First-principles data

ZrFeSb (F-43m), double counting: fixed, bands: r2scan, kelvin: 600
functional: r²SCAN+DMFT at 600 K with a fixed double counting, paramagnetic
gap in the paramagnetic DMFT spectral function: 0.0 eV
maximum persistent local magnetic moment along one axis in the paramagnetic state (DMFT): 1.09 Bohr magnetons